With DFT (r2SCAN), we obtain for the (001) surface of Ta10W (C2/m) (6.2 Å film) an average nearest-neighbor distance of 2.691 angstrom, a separation of the film's two opposite outermost atomic planes of 4.990 angstrom and a smallest interatomic separation of 2.509 angstrom.
Calculations on ordered BeZn0.5Hg0.5S2 (P-42m) (under biaxial strain of +1% in the (001) plane, other dimensions fixed) with DFT (r2SCAN) yield an average nearest-neighbor distance of 2.239 angstrom, a minimum first-shell coordination distance d_min of Zn of 2.361 angstrom and a maximum first-shell bond length around zinc of 2.361 angstrom.
Calculations on ordered Al0.75Ga0.25O (C2) (under biaxial strain of +2% in the (001) plane, other dimensions fixed) with hybrid DFT (HSE06) yield an average nearest-neighbor distance of 1.900 angstrom, a minimum first-shell coordination distance d_min of Al of 1.858 angstrom and a maximum first-shell bond length around aluminum of 2.040 angstrom.
With DFT-PBEsol, we obtain for a (100) slab of F2 Fe2 O1 Se2 Sr2 (I4/mmm) (4.0 Å thick film) an average nearest-neighbor distance of 2.290 angstrom, a separation of the film's two opposite outermost atomic planes of 4.534 angstrom and a smallest interatomic separation of 2.011 angstrom.
With DFT (r2SCAN), we obtain for a (001) slab of Ge2 Mo1 Si4 Ta2 (C2) (19.8 Å thick film) an average nearest-neighbor distance of 2.546 angstrom, a separation of the film's two opposite outermost atomic planes of 18.09 angstrom and a smallest interatomic separation of 2.495 angstrom.
With r2SCAN+rVV10, we obtain for ordered ZrS1.5Se0.25Te0.25 (P3m1) (fixed Pt4S6SeTe cell) an average nearest-neighbor distance of 2.538 angstrom and a ⟨d⟩ from the Zr site to its 6 NNs of 2.559 angstrom.
With r2SCAN+D3(BJ), we obtain for C2H6Cl5SeTa (Cmc2_1) (shear strain of +1.12% between the [001] and [100] directions) an average nearest-neighbor distance of 1.636 angstrom, a minimum first-shell coordination distance d_min of H of 1.085 angstrom and a maximum first-shell bond length around hydrogen of 1.087 angstrom.
Calculations on Ge1 Ta1 (P3m1) with DFT-PBEsol (remark: doubtful) yield an average nearest-neighbor distance of 2.621 angstrom and a cell parameter along the c axis of 15.05 angstrom.